Calculated properties

DFT-PBEsol gives Ti₃ZnAl₂ [P4/mmm] a unit cell volume (Z = 1) of 92.61 Å³ and a volume per atom of 15.43 Å³.
DFT (LDA) predicts that GaAl₂P₃ [Imm2] has a unit cell volume of 241.0 Å³ and a number of atoms in the cell of 12.
CHGNet 0.3.0 (machine-learned potential) gives Cd₂SSe [I4₁/amd] a unit cell volume (16 atoms) of 358.4 Å³.
DFT (r2SCAN) gives ZrWC [P3m1] a unit cell volume of 43.18 Å³, a number of atoms in the cell of 3 and a volume per atom of 14.39 Å³.
DFT-PBE predicts that L21 Co₂TiGa has a unit cell volume of 198.6 Å³, a number of atoms in the cell of 16 and a volume per atom of 12.41 Å³.
CHGNet 0.3.0 (machine-learned potential) predicts that MgCdW₂O₈ [P2] has a unit cell volume (12 atoms) of 149.0 Å³.
DFT (r2SCAN) gives Ba2Pd6SbP [R-3m] a unit cell volume (hexagonal axes, 30 atoms) of 665.7 Å³.
HSE06+D3 gives GaSbS₃ [Cmc2₁] a unit cell volume (Z = 4) of 423.0 Å³.